crystal & space group & method & result \\
\hline
KTlSn & C2/m & DFT-r2SCAN & cell volume V (12 atoms) 398.6 Å³ \\
SnSi$_{3}$C$_{4}$ & #156 & vdW-DF-cx & cell volume V 95.71 Å³; number of formula units Z 1; volume per atom 11.96 Å³ \\
AuPd$_{2}$Ba & #166 & DFT-r2SCAN & cell volume V (hexagonal axes) 296.4 Å³; number of formula units Z 3; volume per atom 24.70 Å³ \\
BiZrCaKO$_{6}$ & #216 & SevenNet-l3i5 (machine-learned potential) & cell volume V 590.7 Å³; number of atoms in the cell 40 \\
Tl2SeBr4 & I4/mmm & r²SCAN+rVV10 & cell volume V 473.1 Å³; number of formula units Z 2 \\
In$_{3}$Al$_{2}$LiS$_{4}$Se$_{4}$ & #81 & DFT-PBEsol & cell volume V (14 atoms) 341.5 Å³; volume per atom 24.39 Å³ \\
AgLu$_{3}$O$_{6}$ & #2 & DFT-r2SCAN & cell volume V (10 atoms) 127.8 Å³; volume per atom 12.78 Å³ \\
Sm2Ni3Si5 & Ibam & DFT-r2SCAN & cell volume V (Z = 4) 612.0 Å³ \\
C$_{2}$H$_{6}$N$_{4}$Se$_{2}$ & #14 & r²SCAN+rVV10 & cell volume V (Z = 2) 313.6 Å³ \\
MnCrB$_{8}$ & #18 & DFT-PBE & cell volume V 145.8 Å³; number of atoms in the cell 20; volume per atom 7.290 Å³ \\
Ga$_{2}$Y$_{2}$Se & #166 & SevenNet-0 (machine-learned potential) & cell volume V (hexagonal axes, Z = 3) 341.1 Å³ \\
Ru$_{3}$ReSi$_{4}$ & #229 & DFT-r2SCAN & cell volume V (Z = 2) 200.0 Å³ \\
PtCu3 & Fmmm & DFT-PBEsol & cell volume V (Z = 4) 197.7 Å³ \\
InSc$_{4}$YN$_{6}$ & #47 & vdW-DF3-opt2 & cell volume V 145.3 Å³; number of atoms in the cell 12 \\
GaLiGeSe$_{4}$ & #82 & r²SCAN+rVV10 & cell volume V 339.5 Å³; number of formula units Z 2 \\
CaRbSbCl$_{6}$ & #149 & r²SCAN+rVV10 & cell volume V 293.4 Å³; number of formula units Z 1 \\